With r2SCAN+rVV10 with HSE06 band edges, we obtain for F at the Te position in Cd₃BeTe₄ [I4̄2m] a zero phonon line (hole capture at charge 0) of 1.41 eV, a relaxation energy (hole capture at charge 0) of 1.05 eV, a mean phonon energy (hole capture at charge 0) of 17 meV, a lower bound on the Huang Rhys factor (hole capture at charge 0) of 60.5 and a classical barrier to nonradiative capture (hole capture at charge 0) of 0.03 eV.
Calculations on SrAl₃ [P6₃/mmc] with r2SCAN yield a width of hyperbolic range of 0.00 eV and a mean interband ε2 from 800 to 2500 nm of 22.
With r2SCAN, we obtain for BaMg₂Zn₉ [R3̄m] a nearest neighbours (Zn–Zn) of 2.56 Å, a nearest neighbours (Mg–Zn) of 2.99 Å and a nearest neighbours (Ba–Zn) of 3.12 Å.
With HSE06, we obtain for Ba₂CaZnO₄ [Cmmm] a calculated band gap of 2.26 eV.